Calculated properties

Formula & Symmetry & Method & Result \\
\hline
Pd$_{2}$RuTe$_{2}$ & Ibam & r2SCAN & shortest Ru–Te bond length 2.57 Å; shortest Pd–Te bond length 2.63 Å \\
CuTi(PO4)2 & P21/m & r²SCAN+U & shortest P–O bond length 1.50 Å; shortest Cu–O bond length 1.87 Å; shortest Ti–O bond length 1.90 Å \\
Sc3RuPd2 & P4/mmm & r2SCAN & shortest Sc–Ru bond length 2.77 Å; shortest Sc–Pd bond length 2.82 Å \\
PbCo$_{2}$Cl$_{6}$ & C2/m & r²SCAN+U+rVV10 & shortest Co–Cl bond length 2.24 Å; shortest Pb–Cl bond length 2.84 Å \\